Calculated properties

r2SCAN run on Cs2Cu3IrF12 (space group R-3m), 193Ir Mössbauer spectrum finished: isomer shift against Ir metal (Ir) = -1.69 mm/s
r²SCAN+rVV10 run on CaTe(100) [Fm-3m] with a LiF(100) [Fm-3m] overlayer finished: work of separation = 0.263 J/m², shortest distance across = 2.70 Å, interface dipole = -1.28 eV
RPA@r²SCAN run on rhombohedral Al3Se2 (space group R-3m, no. 166) finished: formation energy = -0.38 eV per atom
PBEsol run on triclinic SnCu4GeS6 (space group P1, no. 1), 1/1 SL finished: formation energy = -0.36 eV per atom
r²SCAN+U+rVV10 run on monoclinic ScFe2I8 (space group C2/m, no. 12) finished: energy above hull = 88 meV/atom, density = 4.60 g/cm³, formation energy with spin-orbit coupling = -0.656 eV/atom
r2SCAN run on hexagonal Sn3Nb2Zr3 (space group P63/mcm, no. 193) finished: formation energy = -0.51 eV per atom
r2SCAN run on orthorhombic WSrON2 (space group Pca21, no. 29) finished: hole mass (along c) = 0.78 m_e, hole mass (along a) = 3.1 m_e, hole mass (along b) = 3.4 m_e
HSE06 run on tetragonal La2O2Se (space group I4/mmm, no. 139) finished: calculated least direct gap = 3.57 eV, calculated band gap with spin-orbit coupling = 3.30 eV, calculated least direct gap with spin-orbit coupling = 3.42 eV